Computed values

RbTlAgCl₆ (C2) was studied in HSE06, where its computed min. direct gap equals 1.72 eV and its computed band gap including spin-orbit coupling equals 1.65 eV. Within r²SCAN+rVV10, Sn₃Te₂Se (C2/c) is found to have an elastic stiffness C46 of 23.2 GPa. AgAsSe (Pnma) was studied in r²SCAN, where its E_f equals -0.09 eV atom⁻¹. Within r²SCAN+rVV10, Ca₂SnSe₃ (P3̄m1) (calculated at 300 K) is found to have a κL along a of 1.9 W m⁻¹ K⁻¹, a lattice thermal conductivity along the b axis of 1.9 W m⁻¹ K⁻¹ and a phonon thermal conductivity parallel to c of 1.8 W m⁻¹ K⁻¹. Within r²SCAN with HSE06 band edges, Mg on Li's site in Li2MgSi (P-43m) (site 3d at 0.5 0 0) is found to have an E(+/0) - E_VBM of 0.48 eV and an E_CBM - E(+/0) of 0.02 eV. Electrons in LiSr₂Ge₃ (Fmmm) was studied in HSE06+SOC, where its maximum PF/τ at 300 K equals 2.4 ×10¹⁰ W/(m K² s), its maximum PF/τ at 600 K equals 7.0 ×10¹⁰ W/(m K² s) and its maximum PF/τ at 900 K equals 12 ×10¹⁰ W/(m K² s). Ag₂NbF₈ (C2/m) was studied in r²SCAN+rVV10, where its elastic stiffness C11 equals 88.6 GPa, its elastic stiffness C12 equals 20.1 GPa, its elastic stiffness C13 equals 50.6 GPa, its elastic stiffness C22 equals 75.1 GPa, its elastic stiffness C23 equals 11.5 GPa and its elastic stiffness C33 equals 114 GPa. Within rVV10, TaVPt₂Se₈ (P1̄) is found to have an average volume per atom of 22.7 Å³/atom. A Li_Zn center in Ca₅ZnO₆ (C2/m) was studied in r²SCAN with HSE06 band edges (remark: further charges may be stable), where its E(0/-) - E_VBM equals 0.84 eV and its E_CBM - E(0/-) equals 4.30 eV. Ca₃PdAu₈ (R3m) was studied in r²SCAN, where its interband ε2 at 0.5 eV equals 62, its interband ε2 at 0.75 eV equals 46, its interband ε2 at 1 eV equals 42, its interband ε2 at 1.25 eV equals 27, its interband ε2 at 1.5 eV equals 16 and its interband ε2 at 2 eV equals 9.9. Within HSE06+SOC, SrP3 (C2/m) is found to have a ratio of electrical conductivity to relaxation time along the highest-conductivity axis at 600 K without doping of 0.0016 ×10¹⁸ per Ω m s, a ratio of electrical conductivity to relaxation time along the highest-conductivity axis at 900 K without doping of 0.063 ×10¹⁸ per Ω m s, a relaxation-time-normalized conductivity at 600 K (undoped, second-highest principal value) of 0.00041 ×10¹⁸ per Ω m s, a relaxation-time-normalized conductivity at 900 K (undoped, second-highest principal value) of 0.015 ×10¹⁸ per Ω m s, an undoped σ/τ along the least conducting axis at 600 K of 0.00027 ×10¹⁸ per Ω m s and an undoped σ/τ along the least conducting axis at 900 K of 0.013 ×10¹⁸ per Ω m s. KHg₂F₆ (C2/m) was studied in r²SCAN+rVV10, where its plasma energy equals 2.13 eV, its rms electron group velocity at EF equals 3.38 ×10⁵ m/s, its ρ0λ product equals 36.9 ×10⁻¹⁶ Ω m², its lowest free-carrier plasma energy equals 0.11 eV, its Drude plasma energy (maximum over directions) equals 3.68 eV and its resistivity scaling figure of merit ρλ for the best axis equals 12.4 ×10⁻¹⁶ Ω m². Within r²SCAN+rVV10 shifted to the HSE06 gap, BaAu₂SiSeS₃ (P1) is found to have a computed absorption onset energy minus bandgap of 1.11 eV, a threshold energy for direct absorption of 10 per micrometer of 3.25 eV, a direct contribution to the absorption coefficient at 589 nm of 0.36 per μm and a η_max of an ideal 0.5 μm thick solar cell (direct transitions only) of 9.1 %. RbPbVO4 (P21/m) was studied in r²SCAN shifted to the HSE06 gap, where its static refractive index n(0) equals 1.90, its electronic dielectric constant equals 3.60, its index of refraction at 589 nm equals 1.95, its Δn (long-wavelength limit) equals 0.078, its birefringence (λ = 589 nm) equals 0.091 and its V-number equals 25. Within r²SCAN, chalcopyrite AgGaSe₂ is found to have an average total dielectric constant (electronic + ionic) of 10.6, a mean polar phonon frequency of 25 meV and an average phonon energy of 17 meV. In experiments on it, the static permittivity is 10.5 (single crystal, along a, unclamped). Within PBEsol, HfZrMoO6 (Cm) is found to have a maximum atom-resolved spin moment of 1.615 μB. C₁₂H₁₁AgF₃N₃O₃S₂ (P1̄) was studied in r²SCAN+rVV10, where its F 2p PDOS per atom integrated over occupied states equals 5.1 and its centroid of the occupied F 2p PDOS (E_VBM = 0) equals -6.59 eV. Na₅CaH₇ (Cmcm) was studied in r²SCAN, where its distance to the convex hull equals 31 meV atom⁻¹, its cohesive energy (E_coh) equals 2.18 eV atom⁻¹ and its volumetric mass density equals 1.52 g/cc. Within r²SCAN, X1-La₂SiO₅ (calculated at 300 K) is found to have a 100 × F_cubic/F_harmonic at classical thermal displacements of 14, a percent of heat-carrying phonon scattering due to four-phonon processes of 6 and a tunnelling contribution as a percentage of thermal conductivity of 16. La₂CuSb₄ (P4̄m2) was studied in r²SCAN+rVV10, where its interband ε2 at 0.5 eV equals 32, its interband ε2 at 0.75 eV equals 21, its interband ε2 at 1 eV equals 22, its interband ε2 at 1.25 eV equals 12, its interband ε2 at 1.5 eV equals 8.1 and its interband ε2 at 2 eV equals 9.3. The (100) surface of K2CuVS4 (Fddd) (5.3 Å film) was studied in r²SCAN+rVV10, where its magnetic moment per atom equals 0.12 μB per atom. Within r²SCAN, Mo₂SnN (R3m) is found to have an average volume per atom of 14.8 Å³/atom. Within MPB, on r²SCAN with the gap of HSE06, α-quartz GeO2 (P3221) is found to have a shortest anomalous-dispersion wavelength λ_min of a waveguide of 683 nm. Within r²SCAN, Ba2Pd6AlAs (R-3m) is found to have an interband ε2 at 0.5 eV of 24, an interband ε2 at 0.75 eV of 32, an interband ε2 at 1 eV of 33, an interband ε2 at 1.25 eV of 28, an interband ε2 at 1.5 eV of 22 and an interband ε2 at 2 eV of 17. Within r²SCAN, Ba3Cu2O6 (I4/mmm) is found to have an average spin moment ms per Cu site including the moments it induces of 1.51 μB. A Sn_In center in In₇GaP₈ (F4̄3m) (4a site at x = 0, y = 0, z = 0, growth conditions giving the lowest defect formation energy) was studied in r²SCAN+rVV10 with HSE06 band edges, where its energy of defect formation with the Fermi level at the gap centre equals -0.14 eV. Within r²SCAN+U shifted to the HSE06 gap, FeBrO₂ (P2/c) is found to have a static refractive index n(0) of 2.80, an electronic dielectric constant of 7.87, an index of refraction at 589 nm of 3.18, a Δn (long-wavelength limit) of 0.983, a birefringence (λ = 589 nm) of 1.190 and a threshold energy for direct absorption of 1 per micrometer of 1.29 eV. Within r²SCAN+DMFT at 600 K with U = 6.6 eV, J = 1 eV and a fixed double counting, kagome Fe₃Sn₂ (u: 6.6, j: 1.0, double counting: fixed, bands: r2scan, kelvin: 600) is found to have a magnetic-ion character at the poorer band edge in DMFT, set to 0 if gapless or if a wide band determines the gap of 0.00 %. Within HSE06, K₃SiTe₃ (C2/m) is found to have a computed min. direct gap of 2.88 eV, a computed band gap including spin-orbit coupling of 2.54 eV and a computed lowest direct energy gap with spin–orbit effects of 2.76 eV. The (001) surface of CdZnGe2P4 (I-4) (ending in half a plane of P over ZnGe, from the bulk band edges) was studied in r²SCAN, where its surface electron affinity (EA) equals 4.26 eV. The (210) facet of Y₄ON₃ (Pm3̄m) (outermost layer half a plane of Y₂N₂, subsurface Y₂ON) was studied in r²SCAN, where its mean surface excess energy per unit area equals 1.87 J/m² and its mean tensile surface stress averaged over in-plane directions equals 1.6 N/m. Within QSGW with the vertex, cubic Cs₂SnBr₆ (r2SCAN+rVV10 optimized structure) is found to have a computed energy gap of 3.85 eV.